{"compound": "NpAcCs₂Se₄", "space_group": "P2/m", "method": "r2SCAN+rVV10", "Nv at 300 K [cm⁻³]": 3e+19, "energy separation to the next valence band of the same spin [eV]": 0.17, "E_VBM − E_VBM(opposite spin) [eV]": 1.61}